Simulation summary

At the r2SCAN+rVV10 level, AlGaAg2Se4(101) (space group I-4) (Se termination above Ga, from the bulk band edges) shows a surface electron affinity of 4.58 eV. At the r²SCAN level, Mg8PdSn2 (space group Immm) shows a reflectivity at 450 nm of 73 %, a reflectivity at 550 nm of 72 %, a reflectivity at 633 nm of 69 % and a reflectivity at 650 nm of 69 %. According to r²SCAN, Ru2NbLa (space group P4/mmm) has an unscreened Drude ħω_p of 5.09 eV, a lowest bare plasma energy over all polarisations of 4.50 eV, a lowest plasmon energy of 11.71 eV, a solar-weighted absorptance of an optically thick sample of 39 %, a daylight transmittance of a 10 nm film of 17 % and an energy width ΔE of the hyperbolic window of 0.00 eV. According to GGA-PBEsol, LaYAl2O6 (space group Imm2) (-0.8% uniaxial strain along [100]) has an orientationally averaged effective hole mass (harmonic average) of 0.996 m0, a total energy per atom referenced to zero strain of 0.767 meV atom⁻¹ and a σ (uniaxial, tension positive) of -2.710 GPa.